Simulation summary

Formula  Symmetry  Method  Result  experiment
LiNb2Se4  Pnnm, no. 58  r2SCAN  ρ 5.84 g/cm³; atomisation energy per atom 4.67 eV/atom; total DOS at the Fermi energy 0.46 per eV per atom  -
LaAuAl  Cmc21, no. 36  r2SCAN  ρ 8.41 g/cm³; energy above the convex hull of competing phases 7 meV/atom; atomisation energy per atom 4.46 eV/atom; total DOS at the Fermi energy 0.46 per eV per atom  -
LuY3H6  F-43m  r2SCAN  ρ 5.45 g/cm³; energy above the convex hull of competing phases 61 meV/atom; atomisation energy per atom 3.73 eV/atom; total DOS at the Fermi energy 0.27 per eV per atom  -
La3Al  I-4, no. 82  r2SCAN  ρ 5.54 g/cm³; energy above the convex hull of competing phases 77 meV/atom; atomisation energy per atom 4.03 eV/atom; total DOS at the Fermi energy 1.24 per eV per atom  La3Al (hexagonal, P63/mmc): density = 5.971 g/cm³ (X-ray density)
LaMnNS  P4/nmm  r2SCAN+rVV10  ρ 5.10 g/cm³; energy above the convex hull of competing phases 465 meV/atom; atomisation energy per atom 5.07 eV/atom; total DOS at the Fermi energy 0.71 per eV per atom  -
CaW2O7  R-3m, no. 166  PBE  ρ 3.37 g/cm³; atomisation energy per atom 6.50 eV/atom  -
CrAsO4  I41md, no. 109  r2SCAN+U  ρ 5.51 g/cm³; energy above the convex hull of competing phases 9 meV/atom  -
Mn2Ge  Fm-3m  r2SCAN  ρ 5.70 g/cm³; atomisation energy per atom 3.59 eV/atom  -
LiCuNbBr7  C2/m, no. 12  r2SCAN+rVV10  ρ 4.45 g/cm³; energy above the convex hull of competing phases 10 meV/atom; atomisation energy per atom 3.30 eV/atom  -
NaSrAlTeO6  I-4, no. 82  r2SCAN  ρ 5.42 g/cm³; atomisation energy per atom 4.87 eV/atom  -
ZrTi3Si8  Pmm2, no. 25  r2SCAN  ρ 4.29 g/cm³; energy above the convex hull of competing phases 8 meV/atom; atomisation energy per atom 5.32 eV/atom; total DOS at the Fermi energy 0.21 per eV per atom  -
Rb6Po2S  P-3m1, no. 164  r2SCAN+rVV10  ρ 3.68 g/cm³; energy above the convex hull of competing phases 28 meV/atom; atomisation energy per atom 2.53 eV/atom  -